crystal, space group, theory, result
C5H6OS, "P21/c, no. 14", r²SCAN+rVV10, "electrons per atom (filled shells, C 2p) 2.8; band centre from the valence band top (filled shells, C 2p) -5.05 eV; electrons per atom (filled shells, H 1s) 0.6; band centre from the valence band top (filled shells, H 1s) -5.96 eV; electrons per atom (filled shells, O 2p) 4.1; band centre from the valence band top (filled shells, O 2p) -5.11 eV"
La-Ni-Ag compound La4Ni3Ag, "Pmm2, no. 25", r²SCAN, "electrons per atom (filled shells, Ag 4d) 9.7; band centre from the Fermi level (filled shells, Ag 4d) -5.54 eV"
Zr-Zn compound ZrZn12, "I4/mmm, no. 139", r²SCAN, "electrons per atom (filled shells, Zr 4d) 3.9; band centre from the Fermi level (filled shells, Zr 4d) -1.97 eV; electrons per atom (filled shells, Zn 3d) 10; band centre from the Fermi level (filled shells, Zn 3d) -8.01 eV"
CsAlS3, Cc, r²SCAN+rVV10, "electrons per atom (filled shells, Cs 5p) 6.0; band centre from the valence band top (filled shells, Cs 5p) -7.81 eV; electrons per atom (filled shells, Al 3p) 1.6; electrons per atom (filled shells, S 3p) 4.7; band centre from the valence band top (filled shells, S 3p) -2.50 eV"
H4N12P6Pb, "Fmm2, no. 42", r²SCAN, "electrons per atom (filled shells, Pb 6s) 2.0; band centre from the valence band top (filled shells, Pb 6s) -5.66 eV; electrons per atom (filled shells, Pb 6p) 0.9; band centre from the valence band top (filled shells, Pb 6p) -3.33 eV; electrons per atom (filled shells, P 3p) 1.5; band centre from the valence band top (filled shells, P 3p) -7.29 eV"
Ba-Ni-Ga compound BaNi2Ga2, "P21/c, no. 14", r²SCAN, "electrons per atom (filled shells, Ba 5p) 5.9; band centre from the Fermi level (filled shells, Ba 5p) -13.51 eV; electrons per atom (filled shells, Ni 3d) 8.9; band centre from the Fermi level (filled shells, Ni 3d) -1.83 eV; electrons per atom (filled shells, Ga 4s) 1.4; band centre from the Fermi level (filled shells, Ga 4s) -6.43 eV"
ordered Rb2Te0.5Se0.5, "P4/mmm, no. 123", r²SCAN+rVV10, "electrons per atom (filled shells, Se 4p) 5.4; band centre from the valence band top (filled shells, Se 4p) -0.28 eV"
Zr-Ti-Co compound Zr2TiCo3, "Imma, no. 74", r²SCAN, "electrons per atom (filled shells, Zr 4d) 3.2; band centre from the Fermi level (filled shells, Zr 4d) -2.49 eV; electrons per atom (filled shells, Ti 3d) 2.9; band centre from the Fermi level (filled shells, Ti 3d) -2.15 eV; electrons per atom (filled shells, Co 3d) 7.8; band centre from the Fermi level (filled shells, Co 3d) -2.51 eV"